Computed values

SevenNet-l3i5 (machine-learned potential) predicts that hexagonal TiGe2 [P6_222] has a unit cell volume (9 atoms) of 145.6 Å³.
PET-OMat-S (machine-learned potential) predicts that tetragonal CuMnTi4 [P4/mmm] has a volume of the conventional unit cell (Z = 1) of 89.82 Å³ and a volume per atom of 14.97 Å³.
r²SCAN+U gives tetragonal TcCrLiO4 [P4_122] a volume of the unit cell (Z = 4) of 297.1 Å³.
r²SCAN+rVV10 predicts that CuSnO3 [P21] has a volume of the unit cell (Z = 16) of 896.0 Å³.